Computed values

We ran r²SCAN+rVV10 on FrBiS<sub>2</sub> [R-3m, No. 166] and found that its 6s-projected electron count per Bi site in the occupied bands is 2.0, its occupied Bi 6s band centre relative to the VBM is -9.53 eV, its 6p-projected electron count per Bi site in the occupied bands is 2.1, its 3p-projected electron count per S site in the occupied bands is 4.9 and its occupied S 3p band centre relative to the VBM is -1.63 eV. We ran DFT-r2SCAN on MgZn<sub>5</sub>Al [Pnma, No. 62] and found that its ΔH<sub>f</sub> is 0.0 eV/atom. We ran r²SCAN+rVV10 with HSE06 band edges on Mg(0001)/Hf-terminated SrHfO<sub>3</sub>(101) and found that its electron barrier height is 1.39 eV. When Sc<sub>2</sub>ZrZn<sub>9</sub> [R-3m, No. 166] is calculated with DFT-r2SCAN (remark: metallic, and in good metals electrons carry most of the heat), the Pugh's ratio B/G is 1.83, the longitudinal elastic wave velocity (v<sub>l</sub>) is 5.11 km s⁻¹, the S-wave velocity V<sub>S</sub> is 2.87 km s⁻¹, the average elastic wave velocity v<sub>m</sub> is 3.20 km s⁻¹, the T<sub>Debye</sub> is 378 K and the theoretical minimum κ<sub>L</sub> is 0.95 W/(m K). When iron diboride (FeB<sub>2</sub>) [Pnma, No. 62] (under 15 GPa) is calculated with DFT-r2SCAN, the lowest Γ-point phonon frequency excluding acoustic modes (imaginary reported as negative) is 268.9 cm⁻¹, the average κ<sub>L</sub> at 300 K is 69.22 W/(m K) and the mean κ<sub>lat</sub> of the monoisotopic crystal at T = 300 K is 72.72 W/(m K). We ran DFT-HSE06 on 4H-AlN [P63mc] and found that its ΔH<sub>f</sub> is -1.5 eV/atom. In the lab, AlN (hexagonal, P63mc) shows a formation enthalpy of -318 kJ/mol (298.15 K). We ran DFT-r2SCAN on Rb2Cu2PuS4 [C2/m] and found that its cell volume per atom is 24 Å3/atom. We ran DFT-r2SCAN on Ba3Mg20In14 [Pm-3m] and found that its mean Ba Bader volume is 29.6 Å3, its mean Mg Bader volume is 9.7 Å3 and its mean In Bader volume is 46.3 Å3. We ran r²SCAN+rVV10 on AlAs<sub>3</sub>S<sub>5</sub>Cl<sub>4</sub> [P2<sub>1</sub>/m, No. 11] and found that its mean atoms-in-molecules (AIM) charge on Al is 2.46 e, its mean atoms-in-molecules (AIM) charge on As is 0.93 e, its mean atoms-in-molecules (AIM) charge on S is -0.40 e and its mean atoms-in-molecules (AIM) charge on Cl is -0.81 e. When BiCuW<sub>2</sub>O<sub>8</sub> [P-1, No. 2] is calculated with DFT-r2SCAN, the convex hull distance ΔE<sub>hull</sub> is 28 meV per atom, the E<sub>coh</sub> is 5.62 eV/atom, the crystallographic density D<sub>x</sub> is 7.98 g/cm3 and the energy of formation including the spin-orbit interaction is -1.831 eV/atom. When La<sub>2</sub>ZrPt<sub>3</sub>Ge<sub>4</sub> [P-4m2, No. 115] is calculated with DFT-r2SCAN, the bare Drude plasma energy is 3.08 eV, the lowest principal unscreened plasma frequency is 1.09 eV, the lowest plasmon frequency is 15.42 eV, the solar energy absorption of an opaque layer is 47 %, the visible transmittance T<sub>vis</sub> at a film thickness of 10 nm is 26 % and the hyperbolic bandwidth is 0.00 eV. We ran DFT-r2SCAN on Ga4AlBAs6 [P3m1] (remark: doubtful: the gap is so narrow that the bands may be inverted) and found that its harmonic mean of the directional hole effective masses is 0.130 m₀. When CaScSi2 [Amm2] is calculated with DFT-r2SCAN, the unsigned quadrupole coupling constant (QCC) of Sc is 4.90 MHz and the highest Sc NQR frequency is 1.01 MHz. When the C<sub>O</sub> defect in BaSi<sub>6</sub>ON<sub>8</sub> [Imm2, No. 44] is calculated with r²SCAN with HSE06 band edges, the unpaired electron count at charge +2 is 0.00, the unpaired electron count at charge +1 is 1, the unpaired electron count at charge 0 is 0.00, the unpaired electron count at charge -1 is 1 and the unpaired electron count at charge -2 is 0.00. When kröhnkite (Na<sub>2</sub>Cu(SO<sub>4</sub>)<sub>2</sub>·2H<sub>2</sub>O) is calculated with DFT-r2SCAN, the ΔH<sub>f</sub> is -1.5 eV/atom. We ran DFT-r2SCAN on Eu<sub>2</sub>TiF<sub>8</sub> [C2/m, No. 12] and found that its net spin moment is 1.3 μB/atom.